Computed values

Crystal & Space group & Method & Result \\
\hline
Cu$_2$Be$_2$O$_5$ & P$\bar{3}$m1 & r²SCAN & conventional cell volume (Z = 1) 76.59 Å³ \\
Ti3Nb2Si3 & P63/mcm & r²SCAN & conventional cell volume 256.3 Å³; number of formula units Z 2 \\
NaNGeO & R3m & GGA-PBEsol & conventional cell volume (hexagonal axes) 208.1 Å³; number of atoms in the cell 12 \\
orthorhombic PdSi & - & GGA-PBE & conventional cell volume 120.4 Å³; number of formula units Z 4 \\
MoAl & Cmme & optB86b-vdW & conventional cell volume 124.7 Å³; number of formula units Z 4 \\
Ti3Ru4Sb & R-3m & BEEF-vdW & conventional cell volume (hexagonal axes, 24 atoms) 363.7 Å³ \\
C20H12N4S4 & C2/c & r²SCAN+D3(BJ) & conventional cell volume (Z = 4) 1745 Å³; volume per atom 10.91 Å³ \\
SbGaAlN$_3$ & Cc & vdW-DF2 & conventional cell volume 353.9 Å³; number of atoms in the cell 24 \\
CuAsSe$_2$ & I$\bar{4}$2d & GGA-PBEsol & conventional cell volume (Z = 4) 381.6 Å³ \\
Sn$_4$AsI$_2$Br$_3$ & C2/m & r²SCAN & conventional cell volume (Z = 2) 702.8 Å³ \\
Ca4Al6O13 & I-43m & r²SCAN & conventional cell volume (46 atoms) 679.9 Å³; volume per atom 14.78 Å³ \\
CsRbLi$_2$S$_2$ & P4mm & optB88-vdW & conventional cell volume (6 atoms) 148.7 Å³ \\
CrPtPdCu & F222 & PET-OMat-S (machine-learned potential) & conventional cell volume (16 atoms) 225.3 Å³; volume per atom 14.08 Å³ \\
PdNiSi$_2$ & P4mm & GGA-PBE & conventional cell volume 52.64 Å³; number of formula units Z 1; volume per atom 13.16 Å³ \\
rock-salt TiN & Fm-3m & GGA-PBE & conventional cell volume (Z = 4) 76.59 Å³ \\
Zn$_2$STe & R3m & GGA-PBEsol & conventional cell volume (hexagonal axes) 281.1 Å³; number of atoms in the cell 12 \\
Ra$_4$Ba$_2$Hf$_5$TiO$_{18}$ & C2/m & r²SCANh & conventional cell volume 868.8 Å³; number of formula units Z 2; volume per atom 14.48 Å³ \\
Pd$_2$MnGa & I4/mmm & r²SCAN & conventional cell volume (Z = 2) 116.3 Å³ \\
CaPdAuGa$_2$ & I$\bar{4}$m2 & r²SCAN & conventional cell volume 196.4 Å³; number of atoms in the cell 10 \\
Li$_3$Ge$_4$Br$_{11}$ & P$\bar{1}$ & r²SCAN+rVV10 & conventional cell volume 994.0 Å³; number of formula units Z 2 \\
rock-salt CsBr & - & r²SCAN & conventional cell volume 391.9 Å³; number of formula units Z 4 \\
NaCl-type ScC & - & r²SCAN & conventional cell volume 102.4 Å³; number of atoms in the cell 8 \\
PtPb3S4 & Cmmm & SevenNet-0 (machine-learned potential) & conventional cell volume (16 atoms) 404.9 Å³ \\
Ti3MoCN & Imm2 & PET-OMat-S (machine-learned potential) & conventional cell volume (12 atoms) 154.5 Å³ \\